Calculated properties

Within r2SCAN+rVV10, tetragonal HgCdSe2(101) surface (space group I-42d) (terminated by a half layer of Se, with Hg, Se and Cd beneath) is found to have a mean specific surface energy of 0.45 J m-2, a position of filled surface states above the valence band edge of 0.34 eV and a directionally averaged mean tensile surface stress f of 0.3 N/m.

Within r2SCAN+rVV10, the (100) surface of Pa3Sb4 (space group I-43d) (ending in half a plane of Sb over Pa and, on the other side, ending in half a plane of Sb over 2 Pa) is found to have a mean specific surface energy of 1.14 J m-2 and a directionally averaged mean tensile surface stress f of 0.3 N/m.

tetragonal Ho2CdGe2(001) surface (space group P4/mbm) (terminated by 2 Ho, with CdGe2 beneath and, on the other side, CdGe2-terminated, with 2 Ho beneath) was studied in DFT (r2SCAN), where its mean specific surface energy equals 1.74 J m-2 and its directionally averaged mean tensile surface stress f equals 0.0 N/m.

The (110) surface of Y2FeGaC (space group P4/mmm) (ending in 2 Y over FeGaC and, on the other side, ending in FeGaC over 2 Y) was studied in DFT (r2SCAN), where its mean specific surface energy equals 1.82 J m-2 and its directionally averaged mean tensile surface stress f equals 0.7 N/m.

The (10-14) surface of Mg3In2Se6 (space group R3) (ending in half a plane of Mg over 2 Se and, on the other side, ending in half a plane of Mg over Se) was studied in r2SCAN+rVV10, where its mean specific surface energy equals 0.65 J m-2 and its directionally averaged mean tensile surface stress f equals 0.3 N/m.

ThCr2Si2-type SrCo2Si2(001) surface (space group I4/mmm) (Si-terminated, with 2 Co beneath and, on the other side, Sr-terminated, with Si beneath) was studied in DFT (r2SCAN), where its mean specific surface energy equals 1.22 J m-2 and its directionally averaged mean tensile surface stress f equals 0.6 N/m.

The (101) surface of Fe6GaSi (space group P4/mmm) (ending in 2 Fe over 2 Fe and GaSi and, on the other side, ending in 2 Fe over GaSi) was studied in DFT (r2SCAN), where its mean specific surface energy equals 2.32 J m-2 and its directionally averaged mean tensile surface stress f equals 1.2 N/m.

Within r2SCAN+U, cubic CaMo2O4(311) surface (space group Fd-3m) (terminated by 2 O (out of 3 O), with O beneath and, on the other side, terminated by O (out of 3 O), with Mo beneath) is found to have a mean specific surface energy of 1.52 J m-2, a position of filled surface states above the valence band edge of 0.57 eV, a surface LUMO depth below the bulk conduction band minimum of 1.19 eV and a directionally averaged mean tensile surface stress f of 1.2 N/m.

Within r2SCAN+rVV10, tetragonal Mg2TeSe(101) surface (space group I-42d) (terminated by a half layer of Te, with Mg beneath) is found to have a mean specific surface energy of 0.63 J m-2, a position of filled surface states above the valence band edge of 0.40 eV and a directionally averaged mean tensile surface stress f of 0.2 N/m.

Within DFT (r2SCAN), tetragonal ScMn4Al8(101) surface (space group I4/mmm) (Al-terminated, with Al and Mn2Al2 beneath and, on the other side, ScMn2Al2-terminated, with Al beneath) is found to have a mean specific surface energy of 1.68 J m-2 and a directionally averaged mean tensile surface stress f of -0.1 N/m.

monoclinic Zn2Sn2AsP3(20-1) surface (space group C2) (terminated by a half layer of Zn, with P beneath) was studied in DFT (r2SCAN), where its mean specific surface energy equals 0.93 J m-2 and its directionally averaged mean tensile surface stress f equals 0.9 N/m.

The (001) surface of LaCoIn5 (space group P4/mmm) (ending in LaIn over 2 In and, on the other side, ending in 2 In over Co) was studied in DFT (r2SCAN), where its mean specific surface energy equals 0.80 J m-2 and its directionally averaged mean tensile surface stress f equals 1.1 N/m.

Within DFT (r2SCAN), the (001) surface of PrNi2Ge2 (space group I4/mmm) (ending in Ge over 2 Ni and, on the other side, ending in Pr over Ge) is found to have a mean specific surface energy of 1.40 J m-2 and a directionally averaged mean tensile surface stress f of 0.4 N/m.

Within DFT (r2SCAN), tetragonal ScCuAu(001) surface (space group I4mm) (Sc-terminated, with Au beneath and, on the other side, Cu-terminated, with Au beneath) is found to have a mean specific surface energy of 1.77 J m-2 and a directionally averaged mean tensile surface stress f of 0.5 N/m.

Within DFT (r2SCAN), tetragonal Sc2VIr5B2(110) surface (space group P4/mbm) (terminated by 2 V, with ScIr2 beneath and, on the other side, ScIr2-terminated, with B beneath) is found to have a mean specific surface energy of 2.64 J m-2 and a directionally averaged mean tensile surface stress f of 4.8 N/m.

The (10-10) surface of SrSbAsO6 (space group P312) (ending in 2 O over As and, on the other side, ending in 2 O over Sb) was studied in DFT (r2SCAN), where its mean specific surface energy equals 1.33 J m-2, its position of filled surface states above the valence band edge equals 0.50 eV, its surface LUMO depth below the bulk conduction band minimum equals 0.57 eV and its directionally averaged mean tensile surface stress f equals 1.2 N/m.

Within r2SCAN+rVV10, monoclinic CdZn2Te3(33-1) surface (space group Cc) (CdZn2Te3-terminated, with CdZn2Te3 beneath) is found to have a mean specific surface energy of 0.41 J m-2 and a directionally averaged mean tensile surface stress f of 0.3 N/m.

C15 LuRh2(111) surface (terminated by a half layer of Lu, with Rh beneath and, on the other side, terminated by a half layer of Lu, with 3 Rh beneath) was studied in DFT (r2SCAN), where its mean specific surface energy equals 2.05 J m-2 and its directionally averaged mean tensile surface stress f equals 2.0 N/m.

Within r2SCAN+rVV10, the (101) surface of Ag2GaAlSe4 (space group I-4) (ending in Se over Ga and, on the other side, ending in Ag over Se, Ag, Se and Al) is found to have a mean specific surface energy of 0.49 J m-2 and a directionally averaged mean tensile surface stress f of 0.2 N/m.

tetragonal Ca2Ge7O16(201) surface (space group P-4b2) (O-terminated, with Ge beneath and, on the other side, O-terminated, with GeO, O, O and GeO beneath) was studied in DFT (r2SCAN), where its mean specific surface energy equals 1.01 J m-2, its position of filled surface states above the valence band edge equals 0.57 eV, its surface LUMO depth below the bulk conduction band minimum equals 0.28 eV and its directionally averaged mean tensile surface stress f equals 1.3 N/m.

orthorhombic Ba7Al4Ge9(111) surface (space group Fmm2) (Ge-terminated, with Ge and Ge beneath and, on the other side, BaGe-terminated, with Ge beneath) was studied in DFT (r2SCAN), where its mean specific surface energy equals 0.59 J m-2 and its directionally averaged mean tensile surface stress f equals 0.4 N/m.

The (001) surface of TbNiGe3 (space group Cmmm) (ending in NiGe2 over TbGe and, on the other side, ending in TbGe over NiGe2) was studied in DFT (r2SCAN), where its mean specific surface energy equals 1.44 J m-2 and its directionally averaged mean tensile surface stress f equals 1.5 N/m.

hexagonal NiPdP(11-21) surface (space group P-62m) (NiP-terminated, with Pd beneath and, on the other side, terminated by 2 P, with 2 Pd beneath) was studied in DFT (r2SCAN), where its mean specific surface energy equals 0.86 J m-2 and its directionally averaged mean tensile surface stress f equals 3.2 N/m.

Within r2SCAN+rVV10, the (10-1) surface of Sb3AsTe6 (space group P21/m) (ending in Te over Sb, Te and Sb and, on the other side, ending in Te over As, Te and Sb) is found to have a mean specific surface energy of 0.25 J m-2 and a directionally averaged mean tensile surface stress f of 0.2 N/m.